With r2SCAN meta-GGA, we obtain for CoGe₂ (Cmce) (ε_biax = +1.5% in the (001) plane) a lowest optical phonon at the zone centre (negative if imaginary) of 113.1 cm⁻¹.